r2SCAN+D4 run on Pt2COCl4 [P-1, No. 2] finished: volume of the unit cell (16 atoms) = 357.3 Å³
PET-OMat-S (machine-learned potential) run on D022 VPt3 [I4/mmm] finished: volume of the unit cell = 119.5 Å³, number of atoms in the cell = 8
r2SCAN+rVV10 run on chalcopyrite zinc tin arsenide finished: volume of the unit cell = 399.7 Å³, number of atoms in the cell = 16
PBEsol run on silver selenide (Ag2Se) [P2_12_12_1, No. 19] finished: volume of the unit cell = 228.6 Å³, number of atoms in the cell = 12
EAM (force field) run on Fe2CoCu [Pmmm, No. 47] finished: volume of the unit cell (Z = 1) = 46.83 Å³, volume per atom = 11.71 Å³
PBE run on MgZrN2 [R-3m, No. 166] finished: volume of the unit cell (hexagonal axes) = 139.3 Å³, number of formula units Z = 3, volume per atom = 11.61 Å³
MEAM (force field) run on MoPt5 [P-62m, No. 189] finished: volume of the unit cell = 89.61 Å³, number of formula units Z = 1
r2SCAN run on uranium oxysulfide (UOS) [P4/nmm, No. 129] finished: volume of the unit cell = 100.0 Å³, number of atoms in the cell = 6, volume per atom = 16.67 Å³